Simulation summary

* titanium(II) selenide (TiSe) (Pnma, no. 62), [001] axis strained by +1.6%, remaining dimensions unchanged: r²SCAN mean density of states in a window of roughly ±0.2 eV centred on E_F 0.529 states/eV per atom, E(ε) − E(0) 2.080 meV per atom, applied uniaxial stress (σ > 0 for tension) 2.643 GPa
* As₂InPd₇ (I4/mmm, no. 139): r²SCAN unscreened Drude plasma frequency ħω_p 4.26 eV, smallest principal value of unscreened ħω_p 4.18 eV, plasmonic FOM (−Re ε/Im ε) at 633 nm 0.46, solar-weighted absorptance of an optically thick sample 38 %, luminous transmittance T_lum for a 10 nm thin film 27 %, hyperbolic window width 0.00 eV
* BaBi₂Ni₂ (C2/m, no. 12): r²SCAN ρλ figure of merit along the worst transport axis 27.2 ×10⁻¹⁶ Ω m²
* Y2Ge9 (Pmmn): r²SCAN cell volume per atom 21 Å3/atom
* Co3Fe4(PO4)6 (P-1): r²SCAN+U and HSE06 static relative permittivity 10
* As₂BaNiRh (I4̄m2, no. 119): r²SCAN elastic stiffness C11 123 GPa, elastic stiffness C12 27.0 GPa, elastic stiffness C13 60.2 GPa, elastic stiffness C33 92.9 GPa, elastic stiffness C44 30.3 GPa, elastic stiffness C66 8.6 GPa
* Co₂NiPd (100) (I4̄m2, no. 119), 5.4 Å thick film: r²SCAN γ_surf 2.2 J/m2
* LaRhN3 (Cmmm): r²SCAN elastic stiffness C44 23.0 GPa, elastic stiffness C55 42.2 GPa, elastic stiffness C66 73.1 GPa